Simulation summary

Ga$_{2}$PAs in No. 8 | PBEsol | unit cell volume: 511.7 Å³ | number of formula units Z: 6
PaSiB in P-6m2 | r2SCAN | volume of the unit cell (Z = 1): 45.36 Å³
BeAl$_{7}$ in No. 225 | r2SCAN | cell volume (32 atoms): 483.8 Å³
Li$_{2}$InSn in No. 225 | AM05 | unit-cell volume (Z = 4): 307.6 Å³ | volume per atom: 19.23 Å³
half-Heusler TiPdSn in F-43m | r²SCAN+rVV10 | volume of the conventional unit cell (12 atoms): 232.6 Å³
CuHfVO5 in P-1 | r2SCAN | unit cell volume (Z = 8): 661.1 Å³
ScCuZnP2 in P3m1 | r²SCAN+rVV10 | unit-cell volume (Z = 1): 80.45 Å³
BaCd$_{2}$As$_{2}$ in No. 62 | HSE06+D3 | unit cell volume (20 atoms): 515.2 Å³
Ba$_{3}$Cu$_{2}$As$_{4}$ in No. 12 | r²SCAN+rVV10 | volume of the unit cell: 472.3 Å³ | number of atoms in the cell: 18
CrNi3 in P63/mmc | MEAM (force field) (remark: not the ground state) | unit cell volume (Z = 2): 89.06 Å³
orthorhombic tridymite (silicon dioxide) in No. 20 | PBE | volume of the unit cell: 375.6 Å³ | number of atoms in the cell: 24
CuSeS in No. 198 | r2SCAN | cell volume: 211.9 Å³ | number of atoms in the cell: 12 | volume per atom: 17.66 Å³
RbKNaRhH$_{6}$ in No. 156 | r2SCAN | cell volume V (Z = 1): 171.4 Å³
TaMoCo6 in P4/mmm | r²SCAN+rVV10 | conventional cell volume (Z = 1): 90.97 Å³
Tl$_{4}$AgZn$_{3}$F$_{12}$ in No. 229 | r2SCAN | volume of the unit cell: 588.0 Å³ | number of formula units Z: 2
Ca3Pd2Ag in P4/mmm | PBEsol | cell volume V (6 atoms): 131.7 Å³ | volume per atom: 21.96 Å³
Np2H2BrCl3 in Pm | r²SCAN+rVV10 | unit cell volume (16 atoms): 349.1 Å³ | volume per atom: 21.82 Å³
ScAlF$_{6}$ in No. 225 | HSE06 | unit cell volume (Z = 4): 445.1 Å³ | volume per atom: 13.91 Å³
fcc Ar in Fm-3m | HSE06+D3 (remark: doubtful: two programs disagree under rVV10) | volume of the unit cell: 170.2 Å³ | number of atoms in the cell: 4
C15 TaV$_{2}$ in No. 227 | r2SCAN | conventional cell volume (24 atoms): 357.9 Å³
Sc2Pd3Cu3 in Pmmm | r2SCAN | volume of the conventional unit cell: 118.6 Å³ | number of formula units Z: 1
1T-zirconium(IV) selenide in No. 164 | r²SCAN+rVV10 | unit cell volume (3 atoms): 77.04 Å³
Zr$_{3}$Te$_{2}$S in No. 155 | PBE | cell volume (hexagonal axes, 18 atoms): 397.5 Å³
Rb$_{3}$Sb$_{2}$Br$_{9}$ in No. 164 | r2SCAN | volume of the unit cell: 520.2 Å³ | number of atoms in the cell: 14